First-principles data

Q: What does r2SCAN give for ZnAl2 (P-3m1)?
A: The conventional cell volume (Z = 1) is 46.49 Å³.

Task: estimate the PBE result for Ag.
Answer: cell volume V 71.25 Å³, number of atoms in the cell 4 and volume per atom 17.81 Å³

Q: What does r2SCAN+rVV10 give for monoclinic NaTl<sub>3</sub>Pa<sub>2</sub>S<sub>6</sub> (#12)?
A: The unit cell volume is 630.7 Å³ and the number of formula units Z is 2.

Task: estimate the LDA result for β-Li<sub>3</sub>Sb.
Answer: conventional cell volume (Z = 4) 264.0 Å³

Task: estimate the r2SCAN result for monoclinic NiCu<sub>9</sub> (#8).
Answer: unit-cell volume 227.3 Å³ and number of formula units Z 2

Task: estimate the r2SCAN result for orthorhombic TiNiPt<sub>2</sub> (#63).
Answer: cell volume (16 atoms) 222.6 Å³ and volume per atom 13.91 Å³

Task: estimate the SCAN result for cubic Hf<sub>3</sub>Sn (#221).
Answer: unit cell volume 83.88 Å³ and number of atoms in the cell 4

Q: What does rev-vdW-DF2 give for Sn2GeSi (Pm)?
A: The cell volume V is 343.8 Å³ and the number of formula units Z is 3.

Task: estimate the PET-MAD-S 1.6 (machine-learned potential) result for Cu6BiSbSe8 (Amm2).
Answer: unit cell volume (Z = 2) 741.8 Å³ and volume per atom 23.18 Å³

Q: What does MACE-MPA-0 (machine-learned potential) give for rhombohedral MnHfO<sub>3</sub> (#161)?
A: The volume of the conventional unit cell (hexagonal axes, Z = 6) is 381.8 Å³.

Q: What does r2SCAN+rVV10 give for Ni2O(SO4)2·9H2O (P1)?
A: The unit cell volume (40 atoms) is 336.4 Å³.

Task: estimate the r2SCAN result for La2YCuO5 (P21/m).
Answer: unit cell volume 290.5 Å³, number of formula units Z 2 and volume per atom 16.14 Å³

Q: What does PBEsol give for tetragonal Rb<sub>2</sub>KTcO<sub>4</sub> (#82)?
A: The unit cell volume (Z = 2) is 318.2 Å³ and the volume per atom is 19.89 Å³.

Task: estimate the r2SCAN result for rhombohedral ScAl<sub>2</sub>CON (#166).
Answer: cell volume (hexagonal axes, 36 atoms) 400.3 Å³

Task: estimate the rev-vdW-DF2 result for InBNAs (P3m1).
Answer: volume of the unit cell 119.2 Å³, number of atoms in the cell 8 and volume per atom 14.90 Å³

Q: What does PBE give for orthorhombic In<sub>4</sub>AlN<sub>4</sub>As (#44)?
A: The unit cell volume (20 atoms) is 338.3 Å³.